Computed values

Q: What does r2SCAN+DMFT at 600 K with a fixed double counting give for L21 Fe₂TiAl (double counting: fixed, bands: r2scan, kelvin: 600)?
A: The proportion of states on the magnetic ions at the poorer edge of the DMFT band gap, defined as 0 if the gap is absent or set by a broad band is 0.00 %.

Q: What does PBEsol+DMFT at 600 K with a fixed double counting give for Ti₂Mn₃Ge in P6₃/mmc (double counting: fixed, bands: pbesol, kelvin: 600)?
A: The proportion of states on the magnetic ions at the poorer edge of the DMFT band gap, defined as 0 if the gap is absent or set by a broad band is 0.00 %.

Task: estimate the r2SCAN+DMFT at 600 K with a fixed double counting result for Fe3Pd4Cu in P4/mmm (double counting: fixed, kelvin: 600).
Answer: proportion of states on the magnetic ions at the poorer edge of the DMFT band gap, defined as 0 if the gap is absent or set by a broad band 0.00 %

Task: estimate the PBEsol+DMFT at 600 K with a fixed double counting result for Hf3Mn3C in Fd-3m (double counting: fixed, bands: pbesol, kelvin: 600).
Answer: proportion of states on the magnetic ions at the poorer edge of the DMFT band gap, defined as 0 if the gap is absent or set by a broad band 0.00 %

Task: estimate the r2SCAN+DMFT at 600 K with a fixed double counting result for TiTa2C3 in P-3m1 (double counting: fixed, bands: r2scan, kelvin: 600).
Answer: proportion of states on the magnetic ions at the poorer edge of the DMFT band gap, defined as 0 if the gap is absent or set by a broad band 0.00 %

Q: What does PBEsol+DMFT at 600 K with a fixed double counting give for Cr₆Co₃NiSi₂C₂ in R3̄m (double counting: fixed, bands: pbesol, kelvin: 600)?
A: The proportion of states on the magnetic ions at the poorer edge of the DMFT band gap, defined as 0 if the gap is absent or set by a broad band is 0.00 %.

Task: estimate the r2SCAN+DMFT at 600 K with a fixed double counting result for Y₂Co₃Ni in R3̄m (double counting: fixed, bands: r2scan, kelvin: 600).
Answer: proportion of states on the magnetic ions at the poorer edge of the DMFT band gap, defined as 0 if the gap is absent or set by a broad band 0.00 %

Task: estimate the PBEsol+DMFT at 600 K with a fixed double counting result for TcMn4Os5 in P4/mmm (double counting: fixed, kelvin: 600).
Answer: proportion of states on the magnetic ions at the poorer edge of the DMFT band gap, defined as 0 if the gap is absent or set by a broad band 0.00 %

Task: estimate the r2SCAN+DMFT at 600 K with a fixed double counting result for HfTa₂C₃ in Immm.
Answer: proportion of states on the magnetic ions at the poorer edge of the DMFT band gap, defined as 0 if the gap is absent or set by a broad band 0.00 %